Simulation summary

monoclinic SrPbLaFeO6 [#4]; r2SCAN+U; net magnetic moment 0.00 μB per formula unit
hexagonal V2AlB6 [#191]; r2SCAN; net magnetic moment 0.00 μB per formula unit
Rb4AgPu3O12 [Im-3m]; r2SCAN; net magnetic moment 0.00 μB per formula unit
monoclinic Y2AgGa [#11]; r2SCAN; net magnetic moment 0.00 μB per formula unit
hexagonal TaNb3N4 [#187]; r2SCAN; net magnetic moment 0.00 μB per formula unit
LaRh2Ge7 [Cmmm]; r2SCAN; net magnetic moment 0.00 μB per formula unit
monoclinic HfS3 [#11]; r2SCAN+D4; net magnetic moment 0.00 μB per formula unit
tetragonal Ca4Cd3 [#139]; r2SCAN; net magnetic moment 0.00 μB per formula unit
triclinic FeC2N2S2 [#2]; BEEF-vdW; net magnetic moment 0.00 μB per formula unit
hexagonal Lu5Ga3 [#193]; r2SCAN; net magnetic moment 0.00 μB per formula unit
orthorhombic Fe2CoPt3Ni2 [#25]; PBEsol (remark: another spin order may be lower); net magnetic moment 10.48 μB per formula unit
monoclinic Zr3Ti2VCu2 [#5]; r2SCAN (remark: another spin order may be lower); net magnetic moment 1.53 μB per formula unit
antiperovskite Sc3InN; r2SCAN; net magnetic moment 0.00 μB per formula unit
CrZr8Si7O32 [I-4]; PBE0 (remark: the magnetic order is undecided); net magnetic moment 2.00 μB per formula unit
Zr7Nb [P-6m2]; r2SCAN; net magnetic moment 0.00 μB per formula unit
PdPt2S3 [Pmmm]; r2SCAN; net magnetic moment 0.00 μB per formula unit
tetragonal MgBe2BP2O8(PO4) [#82]; HSE06; net magnetic moment 0.00 μB per formula unit
tetragonal La3Hg2 [#139]; r2SCAN; net magnetic moment 1.57 μB per formula unit
orthorhombic Ti3AlN [#63]; r2SCAN; net magnetic moment 0.00 μB per formula unit
triclinic Tl3Bi2Mn2Cl13 [#1]; r2SCAN (remark: the magnetic order is undecided); net magnetic moment 0.00 μB per formula unit
LiMgN [Pnma]; r2SCAN+rVV10; net magnetic moment 0.00 μB per formula unit
monoclinic H4MnO2Cl2 [#12]; optB86b-vdW (remark: not the ground state); net magnetic moment 5.00 μB per formula unit
CrWMn2Rh12 [I4/mmm]; r2SCAN (remark: another spin order may be lower); net magnetic moment 8.74 μB per formula unit
monoclinic IrCo2Ni2 [#12]; vdW-DF2; net magnetic moment 4.96 μB per formula unit